Calculated properties

niobium trisulfide-HP, temperature: 600 K
functional: r²SCAN+rVV10
remark: metallic, and in good metals electrons carry most of the heat; the lattice part leaves out scattering by electrons, so may be too high
κL: 3.8 W/m-K
lattice thermal conductivity κl in the absence of isotopic disorder: 3.8 W/m-K
lattice contribution to the thermal conductivity with 100 nm grains: 2.8 W/m-K
lattice component of thermal diffusivity: 1.8 mm²/s
CV: 2.12 MJ/(m³ K)
anharmonic phonon line width in % of frequency (heat-capacity-weighted average): 2.0

trigonal In2Ga4O9 (P-3c1, No. 165), temperature: 300 K
functional: r²SCAN
phononic part of the thermal conductivity for heat flow along the crystallographic a axis: 6.3 W/m-K
κL,b: 6.3 W/m-K
κ_lat (c axis): 8.8 W/m-K

Zr2Te (Pnma), at 300 K
functional: r²SCAN
remark: metallic, and in good metals electrons carry most of the heat; the lattice part leaves out scattering by electrons, so may be too high
κL: 4.2 W/m-K
lattice thermal conductivity κl in the absence of isotopic disorder: 4.3 W/m-K
lattice contribution to the thermal conductivity with 100 nm grains: 2.8 W/m-K
lattice component of thermal diffusivity: 2.4 mm²/s
CV: 1.72 MJ/(m³ K)
anharmonic phonon line width in % of frequency (heat-capacity-weighted average): 0.56

CaAsP (Pm), at 300 K
functional: r²SCAN
phononic part of the thermal conductivity for heat flow along the crystallographic a axis: 2.8 W/m-K
κL,b: 7.4 W/m-K
κ_lat (c axis): 2.5 W/m-K

orthorhombic gadolinium manganite (GdMnO3) (Pnma, No. 62), temperature: 300 K
functional: r²SCAN+U
phononic part of the thermal conductivity for heat flow along the crystallographic a axis: 4.9 W/m-K
κL,b: 6.8 W/m-K
κ_lat (c axis): 5.7 W/m-K

orthorhombic Y2HfO5 (Cmcm, No. 63), temperature: 600 K
functional: r²SCAN
phononic part of the thermal conductivity for heat flow along the crystallographic a axis: 5.4 W/m-K
κL,b: 3.7 W/m-K
κ_lat (c axis): 5.6 W/m-K

orthorhombic CuAuS (Cmcm, No. 63), temperature: 300 K
functional: r²SCAN
phononic part of the thermal conductivity for heat flow along the crystallographic a axis: 4.2 W/m-K
κL,b: 1.6 W/m-K
κ_lat (c axis): 3.1 W/m-K

trigonal Ca3TeSe2 (P-3m1, No. 164), temperature: 600 K
functional: r²SCAN+rVV10
κL: 3.5 W/m-K
lattice thermal conductivity κl in the absence of isotopic disorder: 3.5 W/m-K
lattice contribution to the thermal conductivity with 100 nm grains: 2.6 W/m-K
lattice component of thermal diffusivity: 2.3 mm²/s
CV: 1.48 MJ/(m³ K)
anharmonic phonon line width in % of frequency (heat-capacity-weighted average): 2.6

Ca2RhSnO6 (P21/c), at 300 K
functional: r²SCAN
κL: 7.4 W/m-K
lattice thermal conductivity κl in the absence of isotopic disorder: 7.4 W/m-K
lattice contribution to the thermal conductivity with 100 nm grains: 5.0 W/m-K
lattice component of thermal diffusivity: 2.7 mm²/s
CV: 2.76 MJ/(m³ K)
anharmonic phonon line width in % of frequency (heat-capacity-weighted average): 1.6

Sr3Zn2P4 (C2/m), at 300 K
functional: r²SCAN
κL: 3.3 W/m-K
lattice thermal conductivity κl in the absence of isotopic disorder: 3.3 W/m-K
lattice contribution to the thermal conductivity with 100 nm grains: 2.4 W/m-K
lattice component of thermal diffusivity: 2.0 mm²/s
CV: 1.69 MJ/(m³ K)
anharmonic phonon line width in % of frequency (heat-capacity-weighted average): 2.0

MgCoFe4O8 (R3m), at 300 K
functional: r²SCAN+U
phononic part of the thermal conductivity for heat flow along the crystallographic a axis: 19 W/m-K
κL,b: 19 W/m-K
κ_lat (c axis): 18 W/m-K

Tb2Te4O11 (C2/c), at 300 K
functional: r²SCAN
κL: 2.5 W/m-K
lattice thermal conductivity κl in the absence of isotopic disorder: 2.5 W/m-K
lattice contribution to the thermal conductivity with 100 nm grains: 1.8 W/m-K
lattice component of thermal diffusivity: 1.1 mm²/s
CV: 2.24 MJ/(m³ K)
anharmonic phonon line width in % of frequency (heat-capacity-weighted average): 2.4

rhombohedral Ni2CoTeO6 (R3, No. 146), temperature: 300 K
functional: r²SCAN+U
phononic part of the thermal conductivity for heat flow along the crystallographic a axis: 11 W/m-K
κL,b: 11 W/m-K
κ_lat (c axis): 11 W/m-K

monoclinic La13Gd3O24 (C2, No. 5), temperature: 600 K
functional: r²SCAN
κL: 3.2 W/m-K
lattice thermal conductivity κl in the absence of isotopic disorder: 3.2 W/m-K
lattice contribution to the thermal conductivity with 100 nm grains: 2.3 W/m-K
lattice component of thermal diffusivity: 1.4 mm²/s
CV: 2.23 MJ/(m³ K)
anharmonic phonon line width in % of frequency (heat-capacity-weighted average): 5.1

tetragonal AgMg2AlSe4 (I-42m, No. 121), temperature: 300 K
functional: r²SCAN+rVV10
phononic part of the thermal conductivity for heat flow along the crystallographic a axis: 2.6 W/m-K
κL,b: 2.6 W/m-K
κ_lat (c axis): 2.5 W/m-K

rhombohedral manganese phosphorus triselenide (MnPSe3) (R-3, No. 148), temperature: 600 K
functional: r²SCAN+rVV10
phononic part of the thermal conductivity for heat flow along the crystallographic a axis: 2.0 W/m-K
κL,b: 2.0 W/m-K
κ_lat (c axis): 0.49 W/m-K

Ba2SrSc2O6 (I4/mmm), at 300 K
functional: r²SCAN
κL: 4.0 W/m-K
lattice thermal conductivity κl in the absence of isotopic disorder: 4.1 W/m-K
lattice contribution to the thermal conductivity with 100 nm grains: 3.2 W/m-K
lattice component of thermal diffusivity: 1.9 mm²/s
CV: 2.18 MJ/(m³ K)
anharmonic phonon line width in % of frequency (heat-capacity-weighted average): 2.5

Cs6K3AlSb4 (P63/mmc), at 300 K
functional: r²SCAN+rVV10
phononic part of the thermal conductivity for heat flow along the crystallographic a axis: 0.53 W/m-K
κL,b: 0.53 W/m-K
κ_lat (c axis): 0.44 W/m-K

hexagonal KZnAs (P6_3/mmc, No. 194), temperature: 300 K
functional: r²SCAN+rVV10
phononic part of the thermal conductivity for heat flow along the crystallographic a axis: 5.8 W/m-K
κL,b: 5.8 W/m-K
κ_lat (c axis): 1.6 W/m-K

trigonal Rb2LuScS4 (P-3m1, No. 164), temperature: 600 K
functional: r²SCAN+rVV10
κL: 2.0 W/m-K
lattice thermal conductivity κl in the absence of isotopic disorder: 2.0 W/m-K
lattice contribution to the thermal conductivity with 100 nm grains: 1.6 W/m-K
lattice component of thermal diffusivity: 1.2 mm²/s
CV: 1.64 MJ/(m³ K)
anharmonic phonon line width in % of frequency (heat-capacity-weighted average): 3.5

BaPbGeO4 (P212121), at 300 K
functional: r²SCAN
phononic part of the thermal conductivity for heat flow along the crystallographic a axis: 1.3 W/m-K
κL,b: 1.1 W/m-K
κ_lat (c axis): 1.5 W/m-K

rhombohedral CuSiAsS (R3m, No. 160), temperature: 300 K
functional: r²SCAN
phononic part of the thermal conductivity for heat flow along the crystallographic a axis: 17 W/m-K
κL,b: 17 W/m-K
κ_lat (c axis): 11 W/m-K

tetragonal CaSnO2S (P4mm, No. 99), temperature: 300 K
functional: r²SCAN
κL: 14 W/m-K
lattice thermal conductivity κl in the absence of isotopic disorder: 14 W/m-K
lattice contribution to the thermal conductivity with 100 nm grains: 8.3 W/m-K
lattice component of thermal diffusivity: 6.8 mm²/s
CV: 2.00 MJ/(m³ K)
anharmonic phonon line width in % of frequency (heat-capacity-weighted average): 1.4

Mg2CdSeS2 (Cmc21), at 300 K
functional: r²SCAN+rVV10
κL: 6.5 W/m-K
lattice thermal conductivity κl in the absence of isotopic disorder: 6.6 W/m-K
lattice contribution to the thermal conductivity with 100 nm grains: 3.2 W/m-K
lattice component of thermal diffusivity: 4.2 mm²/s
CV: 1.54 MJ/(m³ K)
anharmonic phonon line width in % of frequency (heat-capacity-weighted average): 1.2